Task: estimate the r2SCAN meta-GGA result for monoclinic TaNb<sub>3</sub>As<sub>4</sub> (C2, no. 5).
Answer: coefficient of linear expansion at room temperature averaged over the three principal axes 6.252 ppm/°C, overall Grueneisen parameter (T = 300 K) 1.508, heat capacity at room temperature under constant pressure 185.28 J/(mol K) and S(298.15 K) 225.28 J/(mol K)

Task: estimate the r2SCAN meta-GGA result for V8Cr2Mn (C2/m).
Answer: E_above_hull 16 meV per atom, E<sub>coh</sub> 4.35 eV/atom, electronic density of states at the Fermi level N(E<sub>F</sub>) 0.88 per eV per atom, Sommerfeld constant without mass enhancement 22.7 mJ/(mol K²) and crystallographic density D<sub>x</sub> 6.73 g/cm³

Q: What does r2SCAN meta-GGA give for monoclinic Ta<sub>6</sub>NbW<sub>2</sub> (C2/m, no. 12)?
A: The E_above_hull is 12 meV per atom, the E<sub>coh</sub> is 7.83 eV/atom, the electronic density of states at the Fermi level N(E<sub>F</sub>) is 0.97 per eV per atom, the Sommerfeld constant without mass enhancement is 20.52 mJ/(mol K²), the crystallographic density D<sub>x</sub> is 16.28 g/cm³ and the formation energy E<sub>f</sub> calculated with spin–orbit coupling (SOC) is -0.042 eV/atom.

Task: estimate the r2SCAN meta-GGA result for hexagonal Mn<sub>3</sub>GaC<sub>2</sub> (P6<sub>3</sub>/mmc, no. 194).
Answer: E_above_hull 47 meV per atom, E<sub>coh</sub> 4.71 eV/atom, electronic density of states at the Fermi level N(E<sub>F</sub>) 0.19 per eV per atom, Sommerfeld constant without mass enhancement 2.64 mJ/(mol K²) and crystallographic density D<sub>x</sub> 6.82 g/cm³

Task: estimate the r2SCAN meta-GGA result for Pd3Pt2Ag3 (Immm).
Answer: E_above_hull 42 meV per atom, E<sub>coh</sub> 4.06 eV/atom, electronic density of states at the Fermi level N(E<sub>F</sub>) 0.68 per eV per atom, Sommerfeld constant without mass enhancement 12.88 mJ/(mol K²), crystallographic density D<sub>x</sub> 13.6 g/cm³ and formation energy E<sub>f</sub> calculated with spin–orbit coupling (SOC) -0.026 eV/atom

Task: estimate the PBEsol+DMFT result for C16H24Br4CuN2 (C2) (remark: doubtful: the run may have ended in a false, metastable or unconverged electronic or spin state).
Answer: electronic specific-heat coefficient γ 39.67 mJ/(mol K²)

Task: estimate the r2SCAN meta-GGA result for cubic Ca<sub>6</sub>HfS<sub>8</sub> (Fm-3m, no. 225).
Answer: heat capacity at 50 K and constant volume 64 J/(mol K), heat capacity at 100 K and constant volume 195 J/(mol K), heat capacity at 200 K and constant volume 310 J/(mol K), heat capacity at 298 K and constant volume 344 J/(mol K), heat capacity at 600 K and constant volume 366 J/(mol K) and heat capacity at 1000 K and constant volume 370 J/(mol K)

Q: What does r2SCAN meta-GGA give for tetragonal Nb<sub>5</sub>VSb<sub>2</sub> (P-4m2, no. 115)?
A: The E_above_hull is 31 meV per atom, the E<sub>coh</sub> is 5.56 eV/atom, the electronic density of states at the Fermi level N(E<sub>F</sub>) is 0.37 per eV per atom, the Sommerfeld constant without mass enhancement is 6.96 mJ/(mol K²), the crystallographic density D<sub>x</sub> is 8.82 g/cm³ and the formation energy E<sub>f</sub> calculated with spin–orbit coupling (SOC) is -0.318 eV/atom.

Q: What does PBEsol+DMFT at 600 K with a fixed double counting give for tetragonal Y<sub>4</sub>Fe<sub>3</sub>CoB<sub>4</sub> (P-42m, no. 111) (double counting: fixed, bands: pbesol, kelvin: 600)?
A: The magnetic-ion contribution to the states at the poorer edge of the DMFT gap (0 if there is no gap or a wide band sets it) is 0.00 % and the electronic heat capacity coefficient by DMFT is 59 mJ/(mol K²).

Q: What does PBEsol+DMFT give for tetragonal CoPt<sub>3</sub>Al<sub>12</sub> (P4/mmm, no. 123) (-2.25% (001) biaxial strain)?
A: The electronic specific-heat coefficient γ is 18.46 mJ/(mol K²).

Task: estimate the r2SCAN meta-GGA result for monoclinic Au<sub>4</sub>GaSn (C2/m, no. 12).
Answer: E_above_hull 67 meV per atom, E<sub>coh</sub> 3.35 eV/atom, electronic density of states at the Fermi level N(E<sub>F</sub>) 0.38 per eV per atom, Sommerfeld constant without mass enhancement 5.40 mJ/(mol K²), crystallographic density D<sub>x</sub> 13.52 g/cm³ and formation energy E<sub>f</sub> calculated with spin–orbit coupling (SOC) -0.052 eV/atom

Task: estimate the PET-MAD, harmonic, on a structure that the potential relaxed and DFT didn't result for trigonal AgZn<sub>3</sub>ScSe<sub>5</sub> (P3m1, no. 156).
Answer: first phononic band gap edge ratio from a machine-learned interatomic potential (upper/lower, 1 when there is no gap) 1, zero-point vibrational energy (ZPVE) from a machine-learning interatomic potential 26.8 meV per atom and vibrational entropy at 298 K from a machine-learning potential 384 J/(mol K)

Q: What does r2SCAN meta-GGA give for hexagonal Y<sub>2</sub>MgAl<sub>3</sub> (P6<sub>3</sub>/mmc, no. 194)?
A: The E_above_hull is 25 meV per atom, the E<sub>coh</sub> is 3.90 eV/atom, the electronic density of states at the Fermi level N(E<sub>F</sub>) is 0.69 per eV per atom, the Sommerfeld constant without mass enhancement is 9.72 mJ/(mol K²) and the crystallographic density D<sub>x</sub> is 3.67 g/cm³.

Q: What does PET-OMAD-S (machine-learned potential) give for hexagonal SrTl<sub>2</sub>P<sub>2</sub> (P6<sub>3</sub>/mmc, no. 194)?
A: The wavenumber of the lowest-lying optical phonon at the Brillouin zone centre (negative if imaginary) is 22.62 cm^-1, the coefficient of linear expansion at room temperature averaged over the three principal axes is 14.77 ppm/°C, the CTE perpendicular to c at room temperature is 14.67 ppm/°C, the linear thermal expansion coefficient parallel to the c axis at room temperature is 14.96 ppm/°C, the overall Grueneisen parameter (T = 300 K) is 1.373 and the heat capacity at room temperature under constant pressure is 120.75 J/(mol K).

Task: estimate the r2SCAN meta-GGA result for cubic LaMn<sub>7</sub>O<sub>12</sub> (Im-3, no. 204).
Answer: E_above_hull 5 meV per atom, E<sub>coh</sub> 5.35 eV/atom, electronic density of states at the Fermi level N(E<sub>F</sub>) 0.15 per eV per atom, Sommerfeld constant without mass enhancement 7.4 mJ/(mol K²) and crystallographic density D<sub>x</sub> 5.73 g/cm³

Task: estimate the DFT (PBEsol) result for trigonal HgPbS (P3m1, no. 156).
Answer: wavenumber of the lowest-lying optical phonon at the Brillouin zone centre (negative if imaginary) 57.62 cm^-1, coefficient of linear expansion at room temperature averaged over the three principal axes 25.44 ppm/°C, overall Grueneisen parameter (T = 300 K) 1.338, heat capacity at room temperature under constant pressure 75.45 J/(mol K) and S(298.15 K) 156.99 J/(mol K)

Task: estimate the r2SCAN meta-GGA result for Sr2AgBiO6 (P21/c).
Answer: heat capacity at 50 K and constant volume 44 J/(mol K), heat capacity at 100 K and constant volume 102 J/(mol K), heat capacity at 200 K and constant volume 173 J/(mol K), heat capacity at 298 K and constant volume 205 J/(mol K), heat capacity at 600 K and constant volume 236 J/(mol K) and heat capacity at 1000 K and constant volume 245 J/(mol K)

Task: estimate the r2SCAN+U+rVV10 result for Tl2NiI4Br2 (C2/m).
Answer: E_above_hull 79 meV per atom, electronic density of states at the Fermi level N(E<sub>F</sub>) 0.03 per eV per atom, Sommerfeld constant without mass enhancement 0.54 mJ/(mol K²), crystallographic density D<sub>x</sub> 6.27 g/cm³ and formation energy E<sub>f</sub> calculated with spin–orbit coupling (SOC) -0.433 eV/atom

Q: What does r2SCAN meta-GGA give for rhombohedral NaErS<sub>2</sub> (R-3m, no. 166)?
A: The lattice vibrational entropy at 50 K is 11.6 J/(mol K), the lattice vibrational entropy at 100 K is 40.0 J/(mol K), the lattice vibrational entropy at 200 K is 90.8 J/(mol K), the lattice vibrational entropy at 298 K is 126.8 J/(mol K), the lattice vibrational entropy at 600 K is 193.6 J/(mol K) and the lattice vibrational entropy at 1000 K is 244.0 J/(mol K).

Task: estimate the PET-MAD, harmonic, on a structure that the potential relaxed and DFT didn't result for hexagonal Pt<sub>3</sub>Zn<sub>5</sub>Sn<sub>2</sub> (P6<sub>3</sub>/mmc, no. 194).
Answer: first phononic band gap edge ratio from a machine-learned interatomic potential (upper/lower, 1 when there is no gap) 1, zero-point vibrational energy (ZPVE) from a machine-learning interatomic potential 23.0 meV per atom and vibrational entropy at 298 K from a machine-learning potential 410 J/(mol K)

Q: What does r2SCAN meta-GGA give for orthorhombic Ba<sub>3</sub>AgGa<sub>4</sub> (Pmmn, no. 59)?
A: The E_above_hull is 80 meV per atom, the E<sub>coh</sub> is 2.96 eV/atom, the electronic density of states at the Fermi level N(E<sub>F</sub>) is 0.33 per eV per atom, the Sommerfeld constant without mass enhancement is 6.16 mJ/(mol K²) and the crystallographic density D<sub>x</sub> is 5.46 g/cm³.

Q: What does r2SCAN+U+rVV10 give for orthorhombic NaAg<sub>2</sub>CuCl<sub>5</sub> (Cmc2<sub>1</sub>, no. 36)?
A: The E_above_hull is 97 meV per atom, the electronic density of states at the Fermi level N(E<sub>F</sub>) is 0.28 per eV per atom, the Sommerfeld constant without mass enhancement is 5.94 mJ/(mol K²) and the crystallographic density D<sub>x</sub> is 3.79 g/cm³.

Q: What does r2SCAN meta-GGA give for rhombohedral In<sub>3</sub>(BF<sub>4</sub>)<sub>2</sub> (R-3m, no. 166)?
A: The E_above_hull is 61 meV per atom, the E<sub>coh</sub> is 4.50 eV/atom, the electronic density of states at the Fermi level N(E<sub>F</sub>) is 0.15 per eV per atom, the Sommerfeld constant without mass enhancement is 4.7 mJ/(mol K²) and the crystallographic density D<sub>x</sub> is 3.83 g/cm³.

Task: estimate the r2SCAN+rVV10, harmonic, at constant volume result for trigonal AgScS<sub>2</sub> (P-3m1, no. 164) (element: Ag).
Answer: harmonic phonon specific heat C<sub>ph</sub> at 298 K using the r2SCAN functional 92.0 J/(mol K)

Q: What does r2SCAN meta-GGA give for monoclinic SrAg<sub>11</sub>Zn (C2/m, no. 12)?
A: The E_above_hull is 12 meV per atom, the E<sub>coh</sub> is 2.76 eV/atom, the electronic density of states at the Fermi level N(E<sub>F</sub>) is 0.29 per eV per atom, the Sommerfeld constant without mass enhancement is 9.0 mJ/(mol K²) and the crystallographic density D<sub>x</sub> is 9.01 g/cm³.

Q: What does PBEsol+DMFT give for orthorhombic Co<sub>3</sub>Ni (Pmmn, no. 59)?
A: The electronic specific-heat coefficient γ is 80.48 mJ/(mol K²).

Task: estimate the r2SCAN meta-GGA result for ZnInGa (F-43m).
Answer: E_above_hull 45 meV per atom, E<sub>coh</sub> 2.20 eV/atom, electronic density of states at the Fermi level N(E<sub>F</sub>) 0.34 per eV per atom, Sommerfeld constant without mass enhancement 2.37 mJ/(mol K²) and crystallographic density D<sub>x</sub> 6.68 g/cm³

Task: estimate the PET-OMAD-S (machine-learned potential) result for wurtzite AlAs (P63mc).
Answer: wavenumber of the lowest-lying optical phonon at the Brillouin zone centre (negative if imaginary) 63.18 cm^-1, coefficient of linear expansion at room temperature averaged over the three principal axes 2.346 ppm/°C, CTE perpendicular to c at room temperature 3.698 ppm/°C, linear thermal expansion coefficient parallel to the c axis at room temperature -0.357 ppm/°C, overall Grueneisen parameter (T = 300 K) 0.305 and heat capacity at room temperature under constant pressure 44.34 J/(mol K)
When AlAs (F-43m) is measured, the linear thermal expansion coefficient is 5.2 10⁻⁶/K (300 K) and the Grüneisen parameter is 0.66 (high-temperature value, thermal expansion). When AlAs (cubic, F-43m) is measured, the heat capacity is 45.8 J/(mol K) (300 K). When AlAs (sphalerite, F-43m) is measured, the linear thermal expansion coefficient is 5.2 10⁻⁶/K (300 to 1100 K, mean, from lattice parameter data).

Task: estimate the r2SCAN meta-GGA result for tetragonal Ta<sub>3</sub>Au (P4/mmm, no. 123).
Answer: E_above_hull 71 meV per atom, E<sub>coh</sub> 6.87 eV/atom, electronic density of states at the Fermi level N(E<sub>F</sub>) 0.83 per eV per atom, Sommerfeld constant without mass enhancement 7.84 mJ/(mol K²), crystallographic density D<sub>x</sub> 17.31 g/cm³ and formation energy E<sub>f</sub> calculated with spin–orbit coupling (SOC) -0.066 eV/atom

Task: estimate the PBEsol+DMFT result for a 2D form of monoclinic Hf<sub>2</sub>Ti<sub>2</sub>VSe<sub>10</sub> (C2/m, no. 12) (thickness 1 layer).
Answer: electronic specific-heat coefficient γ 54.21 mJ/(mol K²)

Q: What does r2SCAN meta-GGA give for monoclinic VW<sub>3</sub>P<sub>8</sub> (Cm, no. 8)?
A: The E_above_hull is 22 meV per atom, the E<sub>coh</sub> is 5.10 eV/atom, the electronic density of states at the Fermi level N(E<sub>F</sub>) is 0.25 per eV per atom, the Sommerfeld constant without mass enhancement is 7.1 mJ/(mol K²), the crystallographic density D<sub>x</sub> is 8.13 g/cm³ and the formation energy E<sub>f</sub> calculated with spin–orbit coupling (SOC) is -0.442 eV/atom.

Task: estimate the r2SCAN meta-GGA result for monoclinic InNbO<sub>4</sub> (indium orthoniobate) (C2/m, no. 12).
Answer: coefficient of linear expansion at room temperature averaged over the three principal axes 2.360 ppm/°C, overall Grueneisen parameter (T = 300 K) 0.529, heat capacity at room temperature under constant pressure 114.66 J/(mol K) and S(298.15 K) 121.50 J/(mol K)